Simulation summary

Formula & Symmetry & Case & Functional & Remark & Result \\
\hline
monoclinic ZrO$_2$ & - & complex formed by an aluminum atom occupying a zirconium lattice site and a magnesium atom occupying a zirconium lattice site & HSE06 hybrid DFT & the host may rearrange around Al_Zr–Mg_Zr(-1) & transition level (-1/-3) above E$_v$ 1.98 eV; transition level (-1/-3) below E$_c$ 3.23 eV \\
NaCe$_5$S$_8$ & I$\bar{4}$, #82 & - & r2SCAN meta-GGA & - & in-plane (ab) electron effective mass 19 m_0; m$_e$* along c 21 m_0 \\
Sr$_6$N$_2$Te$_3$ & I4/mmm, #139 & electrons & r²SCAN+SOC & The undoped crystal's own electrons and holes change the coefficient by 10 μV/K or more up to 10¹⁸ per cm³ at 900 K, and the second set's often at heavier doping and lower temperature too. Those values hang on the gap, and on giving electrons and holes the same relaxation time. r2SCAN usually makes a gap too narrow. HSE06 gives these bands a gap of 1.59 eV & Seebeck coefficient at 300 K and a carrier concentration of 1e+18 cm⁻³ -508 μV K⁻¹; Seebeck coefficient at 300 K and a carrier concentration of 1e+19 cm⁻³ -313 μV K⁻¹; Seebeck coefficient at 300 K and a carrier concentration of 1e+20 cm⁻³ -137 μV K⁻¹; Seebeck coefficient at 300 K and a carrier concentration of 1e+21 cm⁻³ -25 μV K⁻¹ \\
FeNi$_2$Pt & P4$_2$/mmc, #131 & (1 1 2)-oriented surface & r2SCAN meta-GGA & - & work function φ 5.0 eV \\
Pt$_5$Pd & P4/mmm, #123 & cadmium atom occupying a palladium lattice site, 1 in 4 & GGA-PBEsol & - & substitution energy -0.8 eV \\
Ir$_2$SbAsSe$_2$ & P2$_1$, #4 & -0.75% uniaxial strain along [001] & r²SCAN+D3(BJ)-ATM & - & one-third of the trace of the high-frequency dielectric tensor 15.72; long-wavelength refractive index n$_∞$ averaged over polarisation directions 3.965 \\
Co7Al & Fm-3m & +1.5% biaxial strain in the (001) plane & r2SCAN meta-GGA & - & average DOS within approximately ±0.2 eV of the Fermi level 0.628 states/eV per atom; DOS spin polarization near E$_F$ -56.63 %; maximum local spin moment 1.902 μB \\
NbMo$_2$Se$_2$Te$_4$ & P3m1, #156 & - & r²SCAN+rVV10 & without LO-TO splitting & highest optical phonon frequency at Γ 293 cm-1 \\
KNa$_2$AgO$_2$ & Pnnm, #58 & - & r²SCAN shifted to the HSE06 gap & - & long-wavelength index of refraction 1.84; high-frequency dielectric constant ε$_∞$ 3.38; index of refraction n for 589 nm light 1.91; long-wavelength birefringence 0.082; birefringence (λ = 589 nm) 0.090; reciprocal dispersive power 15 \\
Y$_6$CSe$_3$S$_2$ & C2/m, #12 & - & r2SCAN meta-GGA & - & resistivity–mean free path product along the worst axis 30.8 ×10⁻¹⁶ Ω m² \\
Sc$_2$NiIrGa$_4$ & Amm2, #38 & - & r2SCAN meta-GGA & - & real part of the relative permittivity at 633 nm -0.07; absorptive part ε$_2$ of the complex permittivity for 633 nm light 20 \\
Ti$_3$VAl$_2$N$_2$ & P$\bar{6}$m2, #187 & - & TASK & - & average DOS within approximately ±0.4 eV of the Fermi level 0.458 states/eV per atom \\
I4/mmm Sr4P2O(001) on P21/m HfSe3(001) & - & - & r²SCAN+rVV10 & - & ideal work of separation 0.63 J/m2; shortest nearest-neighbour distance across the interface 3.06 Å; interface dipole (ID) -1.58 eV \\
Pd3BBi & Pm-3m & - & r2SCAN meta-GGA & - & absorptive part of the interband relative permittivity at 3 eV 19; absorptive part of the interband relative permittivity at 5 eV 8.6 \\
MgNiIn & Fddd & - & r2SCAN meta-GGA & - & volume per atom 17 Å^3/atom \\
PtSbS & P2$_1$3, #198 & - & r2SCAN meta-GGA & - & rms vibrational amplitude of platinum along a single axis at T = 0 K 0.032 Å; rms vibrational amplitude of antimony along a single axis at T = 0 K 0.034 Å; rms vibrational amplitude of sulfur along a single axis at T = 0 K 0.051 Å \\
NaAcTe$_2$ & R$\bar{3}$m, #166 & - & r²SCAN+rVV10 shifted to the HSE06 gap & - & calculated absorption onset relative to the band gap 0.68 eV; photon energy at which the direct absorption coefficient reaches 10 μm⁻¹ 3.04 eV; absorption coefficient at 589 nm from direct transitions 0.00 per μm; η$_{max}$ of an ideal 0.5 μm thick solar cell (direct transitions only) 4.0 % \\
Ag2As2O7 & Fd-3m & - & r2SCAN meta-GGA & - & calculated band gap 0.0 eV \\
CuAlTe2 & I-42d & +0.8% uniaxial strain along [100] & PET-OMat-S (machine-learned potential) & - & strain-induced change in total energy 0.200 meV per atom; axial stress under uniaxial loading (tensile positive) 0.294 GPa \\
Cu$_2$GaAlSe$_4$ & I$\bar{4}$, #82 & - & r2SCAN meta-GGA & - & vibrational Helmholtz free energy at 50 K 31 meV per atom; vibrational Helmholtz free energy at 100 K 27 meV per atom; vibrational Helmholtz free energy at 200 K 7 meV per atom; vibrational Helmholtz free energy at 298 K -24 meV per atom; vibrational Helmholtz free energy at 600 K -162 meV per atom; vibrational Helmholtz free energy at 1000 K -403 meV per atom \\
Heusler TiRu2Al & Fm-3m & - & r²SCAN+SOC & - & average DOS within approximately ±0.2 eV of the Fermi level 0.870 states/eV per atom \\
Sr$_2$PdPtSn$_4$ & Amm2, #38 & - & r2SCAN meta-GGA & - & elastic tensor component C$_{44}$ 17.6 GPa; elastic tensor component C$_{55}$ 14.5 GPa; elastic tensor component C$_{66}$ 51.2 GPa \\
SrNi2C2 & Pbam & - & r2SCAN meta-GGA & - & density 4.90 g/cm3; signed distance to the hull of all other phases (positive above) 102 meV per atom; energy of cohesion 5.31 eV atom⁻¹; DOS(E$_F$) 0.20 per eV per atom \\
ZrPd$_{12}$Au$_6$ & R$\bar{3}$, #148 & - & r2SCAN meta-GGA & - & Zr 4d partial density of states at the Fermi level per eV per Zr atom 0.20; Pd 4d partial density of states at the Fermi level per eV per Pd atom 0.41; Au 5d partial density of states at the Fermi level per eV per Au atom 0.11 \\
BaMnO2Se & Cmcm & at 600 K & r2SCAN meta-GGA & - & intragrain lattice thermal conductivity along a for a grain size of 100 nm 2.5 W/m·K; grain-interior phonon thermal conductivity parallel to b at 100 nm grain size 0.90 W/m·K; lattice thermal conductivity along the c axis within a single 100 nm grain 7.6 W/m·K \\
HgZn$_2$Te$_3$ & Cc, #9 & - & r²SCAN+rVV10 shifted to the HSE06 gap & - & calculated absorption onset relative to the band gap 0.05 eV; photon energy at which the direct absorption coefficient reaches 10 μm⁻¹ 2.52 eV; absorption coefficient at 589 nm from direct transitions 5.3 per μm; η$_{max}$ of an ideal 0.5 μm thick solar cell (direct transitions only) 30.5 % \\
CoSi & Immm, #71 & +1.12% shear strain between [010] and [001] & GGA-PBEsol & - & frequency of the lowest Γ-point optical mode (negative values denote imaginary frequencies) 173.4 cm-1 \\
Sc$_2$O$_2$Se & P6$_3$/mmc, #194 & - & r2SCAN meta-GGA & without LO-TO splitting & highest optical phonon frequency at Γ 629 cm-1 \\
BaCuAs & P63/mmc & holes & HSE06+SOC & - & maximum power factor per unit relaxation time (PF/τ) at 300 K 4.2 ×10¹⁰ W/(m K² s); maximum power factor per unit relaxation time (PF/τ) at 600 K 13 ×10¹⁰ W/(m K² s); maximum power factor per unit relaxation time (PF/τ) at 900 K 23 ×10¹⁰ W/(m K² s) \\
IrCdTlH$_6$ & P312, #149 & - & r2SCAN meta-GGA & - & V$_{zz}$(Cd) 22.6 ×10²¹ V/m²; η of the EFG at Cd 0.00; V$_{zz}$(Tl) -8.86 ×10²¹ V/m²; η of the EFG at Tl 0.00; V$_{zz}$(H) 1.26 ×10²¹ V/m²; η of the EFG at H 0.18 \\
CuPdP$_2$O$_7$ & C2, #5 & - & r²SCAN+U & - & Cu 3d orbital occupancy per atom 9.1; Cu 3d-band center vs. VBM (occupied states) -4.22 eV; Pd 4d orbital occupancy per atom 8.6; Pd 4d-band center vs. VBM (occupied states) -1.25 eV; P 3p orbital occupancy per atom 1.1; P 3p-band center vs. VBM (occupied states) -6.73 eV \\
BaSn$_4$Bi & Immm, #71 & - & r2SCAN meta-GGA & - & colour parameter L* 87; CIE a* 0.00; b* (CIELAB color) -1; chroma in the CIE L*a*b* colour space 1 \\